First-principles data

hexagonal Ge₃Sb₂O₉ [#176] by r²SCAN+rVV10 → S_vib(50 K) 38 J/(mol K), S_vib(100 K) 101 J/(mol K), S_vib(200 K) 218 J/(mol K), S_vib(298 K) 312 J/(mol K), S_vib(600 K) 515 J/(mol K), S_vib(1000 K) 683 J/(mol K)
monoclinic Sc₅O₂ [#15] by r²SCAN → energy above the ground-state hull 47 meV/atom, E_coh per atom 5.48 eV/atom, D(EF) 0.17 per eV per atom, band-structure Sommerfeld coefficient γ_band 2.80 mJ/(mol K²), density ρ 3.64 g cm⁻³